Compound  Space group  System  Theory  Remark  Result
aluminum nitride  -  complex of an Al monovacancy and Zn at the Al position  DFT-HSE06  Zn_Al–v_Al can rearrange into a lower defect  total magnetisation (charge state -2) 2 μB; total magnetisation (charge state -3) 1 μB
4H-silicon carbide  -  complex of a Si monovacancy and vanadium at the Si position  DFT-HSE06  V_Si–v_Si(0) can rearrange into a lower defect; V_Si–v_Si can rearrange into a lower defect; another spin is within 0.1 eV  total magnetisation (charge state 0) 1 μB
monoclinic zirconium dioxide  P2_1/c, #14  complex of an O monovacancy and La at the Zr position  DFT-HSE06  -  total magnetisation (charge state +2) 1 μB; total magnetisation (charge state +1) 0 μB; total magnetisation (charge state 0) 1 μB; total magnetisation (charge state -1) 0 μB; total magnetisation (charge state -2) 1 μB
alpha-quartz GeO2  P3121  Si on Ge's site next to interstitial H  DFT-HSE06  -  total magnetisation (charge state +1) 0 μB
α-aluminum oxide  -  complex of C at the O position and C at the O position  DFT-HSE06  a level of C_O–C_O may be missing  total magnetisation (charge state +2) 0 μB; total magnetisation (charge state +1) 1 μB; total magnetisation (charge state 0) 2 μB; total magnetisation (charge state -1) 1 μB; total magnetisation (charge state -2) 0 μB
beta-Ga2O3  C2/m  S on O's site  DFT-HSE06  S_O(+4) may not be converged; the host may rearrange around S_O(+4)  total magnetisation (charge state +4) 0 μB
hexagonal lanthana  -  complex of an O monovacancy and N at the O position  DFT-HSE06  the host may rearrange around N_O–v_O(+8); N_O–v_O(+8) may not be converged; a level of N_O–v_O may be missing  total magnetisation (charge state +8) 1 μB
hafnia  Pca2_1, #29  complex of the H interstitial and Zr at the Hf position  DFT-HSE06  -  total magnetisation (charge state +1) 0 μB; total magnetisation (charge state -1) 0 μB
h-boron nitride  P6_3/mmc, #194  complex of Mg at the B position and Mg at the B position  DFT-HSE06  Mg_B–Mg_B(+2) can rearrange into a lower defect; the host may rearrange around Mg_B–Mg_B(+2); Mg_B–Mg_B can rearrange into a lower defect  total magnetisation (charge state +2) 2 μB
ordered Hf0.5Zr0.5O2  Pc, #7  complex of Sc at the Hf position and Al at the Hf position, chemically ordered alloy  DFT-HSE06  the host may rearrange around Al_Hf–Sc_Hf(+1)  total magnetisation (charge state +1) 1 μB
gallium nitride  -  Mg at the Ga position  DFT-HSE06  -  total magnetisation (charge state 0) 1 μB; total magnetisation (charge state -1) 0 μB
alpha-quartz silica  -  P at the Si position  DFT-HSE06  -  total magnetisation (charge state +1) 0 μB; total magnetisation (charge state -1) 0 μB
cubic scandia  Ia-3, #206  complex of a Sc monovacancy and Al at the Sc position  DFT-HSE06  the host may rearrange around Al_Sc–v_Sc(+1); another spin is within 0.1 eV  total magnetisation (charge state +1) 0 μB
c-indium(III) oxide  -  complex of Zr at the In position and C at the O position  DFT-HSE06  -  total magnetisation (charge state 0) 1 μB
silicon  -  complex of a substitutional Sn atom and a substitutional Au atom  DFT-HSE06  -  total magnetisation (charge state 0) 1 μB; total magnetisation (charge state -1) 0 μB
zinc oxide  -  complex of the H interstitial and an O monovacancy  DFT-HSE06  the atom fills the vacancy  total magnetisation (charge state +1) 0 μB
bixbyite yttria  -  complex of an Y monovacancy and Zr at the Y position  DFT-HSE06  the host may rearrange around Zr_Y–v_Y(+1)  total magnetisation (charge state +1) 1 μB
CuAu-type In0.5Ga0.5As  -  complex of an As monovacancy and Sn at the In position, chemically ordered alloy  DFT-HSE06  -  total magnetisation (charge state +2) 0 μB; total magnetisation (charge state 0) 0 μB
CaF2  Fm-3m  O on F's site next to Y on Ca's site  DFT-HSE06  -  total magnetisation (charge state +1) 1 μB; total magnetisation (charge state 0) 0 μB
beta-Si3N4  P63/m  C on N's site next to Si on N's site  DFT-HSE06  -  total magnetisation (charge state 0) 0 μB; total magnetisation (charge state -2) 0 μB
zinc-blende InP  F-43m  vacancy of In next to a vacancy of P  DFT-HSE06  -  total magnetisation (charge state +1) 1 μB; total magnetisation (charge state 0) 0 μB; total magnetisation (charge state -2) 0 μB